At the DFT (r2SCAN) level, ordered Sc0.25In0.5Al0.25N (R3m, No. 160) shows a unit cell volume (hexagonal axes) of 269.3 Å³ and a number of atoms in the cell of 24.
At the DFT-LDA level, tetragonal BaTiO3 (P4mm) shows a unit cell volume (5 atoms) of 61.73 Å³ and a volume per atom of 12.35 Å³.
According to TM, NS3Sc4 (Cmmm, No. 65) has a unit cell volume of 256.6 Å³ and a number of atoms in the cell of 16.
At the DFT (r2SCAN) level, HfRe2 (P63/mmc, No. 194) shows a unit cell volume (12 atoms) of 205.2 Å³ and a volume per atom of 17.10 Å³.
According to PBE+D3(BJ), In2SeTe (R3m, No. 160) has a unit cell volume (hexagonal axes) of 382.6 Å³, a number of formula units Z of 3 and a volume per atom of 31.89 Å³.
At the MACE-MPA-0 (machine-learned potential) level, Ru2Si2Yb (I4/mmm, No. 139) shows a unit cell volume of 171.6 Å³ and a number of formula units Z of 2.
At the PBE+D3(BJ) level, ordered TiSSe0.25Te0.75 (Pm, No. 6) shows a unit cell volume (12 atoms) of 264.6 Å³.
According to GFN1-xTB (tight binding), As2Ga5P4Sb (Cm, No. 8) has a unit cell volume (Z = 2) of 558.7 Å³.
At the vdW-DF3-opt1 level, Mg2CdZnSe2S2 (Cm) shows a unit cell volume of 383.3 Å³ and a number of formula units Z of 2.
According to DFT (r2SCAN), ordered MgGe0.5Si0.5P2 (I-4, No. 82) has a unit cell volume of 343.2 Å³ and a number of atoms in the cell of 16.
According to rev-vdW-DF2, Cd2Pb3S5 (R3m, No. 160) has a unit cell volume (hexagonal axes) of 802.1 Å³ and a number of atoms in the cell of 30.
According to DFT (r2SCAN), B3FeMo4 (I4/mcm, No. 140) has a unit cell volume of 356.2 Å³, a number of atoms in the cell of 32 and a volume per atom of 11.13 Å³.
At the DFT (PBEsol) level, Zr4Nb2Fe3Zn3 (C2/m) shows a unit cell volume (24 atoms) of 384.9 Å³.
At the revTPSS level, Li3PO4 (P-43m) shows a unit cell volume (Z = 1) of 121.9 Å³.
At the hybrid DFT (HSE06) level, C2CsO6Y (R-3m, No. 166) shows a unit cell volume (hexagonal axes, 30 atoms) of 486.6 Å³ and a volume per atom of 16.22 Å³.
According to HISS, AlPdRhZn (Imm2, No. 44) has a unit cell volume (8 atoms) of 107.8 Å³ and a volume per atom of 13.48 Å³.
According to DFT (r2SCAN), F6ScTl3 (P4/mnc, No. 128) has a unit cell volume (Z = 2) of 378.4 Å³.
At the PET-OMAD-S (machine-learned potential) level, NiGe (Pm-3m) shows a unit cell volume of 25.28 Å³, a number of formula units Z of 1 and a volume per atom of 12.64 Å³.
At the DFT (r2SCAN) level, Al5CoLu (P4/mmm, No. 123) shows a unit cell volume of 115.3 Å³ and a number of formula units Z of 1.
At the r2SCAN+rVV10 level, HoI6Tl3 (C2, No. 5) shows a unit cell volume (Z = 2) of 880.0 Å³ and a volume per atom of 44.00 Å³.
At the AM05 level, Au2Cs2S3SeZr (P1, No. 1) shows a unit cell volume (9 atoms) of 258.0 Å³ and a volume per atom of 28.67 Å³.
According to rVV10, Br2CaPbTe (P2/m, No. 10) has a unit cell volume (Z = 2) of 342.1 Å³ and a volume per atom of 34.21 Å³.
According to r2SCAN+D3(BJ)-ATM, ordered Zr0.5Ti1.5B (P-1, No. 2) has a unit cell volume (12 atoms) of 165.8 Å³.
According to hybrid DFT (HSE06), Ba2HfSe4 (I4/mmm) has a unit cell volume (Z = 2) of 433.5 Å³.
At the DFT (r2SCAN) level, Mo4V3 (I4/mmm, No. 139) shows a unit cell volume of 203.7 Å³, a number of atoms in the cell of 14 and a volume per atom of 14.55 Å³.
According to DFT (r2SCAN), AuNiTe (F-43m, No. 216) has a unit cell volume of 228.1 Å³, a number of formula units Z of 4 and a volume per atom of 19.01 Å³.
According to hybrid DFT (HSE06), RbBaAgVSe4 (I-4) has a unit cell volume of 489.0 Å³ and a number of atoms in the cell of 16.
At the DFT (PBEsol) level, Ir3Ge (I4/mcm) shows a unit cell volume of 226.5 Å³ and a number of formula units Z of 4.
At the HSE06+D3 level, ordered Ga0.5Al0.5Te0.5S0.5 (P3m1, No. 156) shows a unit cell volume (4 atoms) of 106.1 Å³ and a volume per atom of 26.53 Å³.
According to PBE+D3(BJ), ordered NbS1.5Se0.5 (Pm, No. 6) has a unit cell volume of 230.0 Å³ and a number of atoms in the cell of 12.
At the optB86b-vdW level, jamesonite FePb4S14Sb6 shows a unit cell volume (Z = 2) of 1165 Å³.
According to PET-OMat-S (machine-learned potential), NbSbTi (P4/nmm, No. 129) has a unit cell volume (Z = 2) of 113.2 Å³.